First-principles data

We ran PET-OMAD-S (machine-learned potential) on WMoGe<sub>2</sub>Si<sub>2</sub> (Amm2) and found that its volume of the unit cell is 169.1 Å³ and its number of formula units Z is 2. We ran r2SCAN on V<sub>2</sub>Ru<sub>3</sub>Ge<sub>2</sub> (R3m) and found that its cell volume (hexagonal axes) is 304.4 Å³ and its number of atoms in the cell is 21. When MgSb<sub>2</sub>O<sub>4</sub> (P4<sub>2</sub>/mbc) is calculated with HSE06, the volume of the conventional unit cell (28 atoms) is 433.7 Å³ and the volume per atom is 15.49 Å³. We ran r2SCAN on TaIr<sub>4</sub>Ge (C222) and found that its unit cell volume is 365.3 Å³, its number of atoms in the cell is 24 and its volume per atom is 15.22 Å³. When ThMgAg<sub>2</sub>Pb<sub>2</sub> (Pmn2<sub>1</sub>) is calculated with r2SCAN, the unit cell volume is 303.1 Å³ and the number of atoms in the cell is 12. We ran MACE-MPA-0 (machine-learned potential) on Ti<sub>3</sub>Ni<sub>2</sub>Al (P4/mmm) and found that its unit cell volume is 87.32 Å³, its number of formula units Z is 1 and its volume per atom is 14.55 Å³. When In<sub>3</sub>Al<sub>2</sub>As<sub>5</sub> (C2/m) is calculated with PBEsol, the unit cell volume is 416.3 Å³ and the number of formula units Z is 2. We ran r2SCAN+rVV10 on chalcopyrite Ga<sub>2</sub>SbAs and found that its conventional cell volume is 405.1 Å³ and its number of formula units Z is 4. When GeSi2 (Imm2) is calculated with PBEsol, the cell volume V is 250.0 Å³ and the number of atoms in the cell is 12. We ran PBE on InGaO<sub>3</sub> (R3c) and found that its conventional cell volume (hexagonal axes) is 345.5 Å³ and its number of atoms in the cell is 30. When MgAl<sub>6</sub>Si<sub>3</sub>C<sub>6</sub>O<sub>4</sub> (C2) is calculated with r2SCAN, the conventional cell volume is 439.2 Å³ and the number of atoms in the cell is 40. When SbGaO2S (P4mm) is calculated with PBEsol, the unit cell volume (Z = 1) is 76.60 Å³.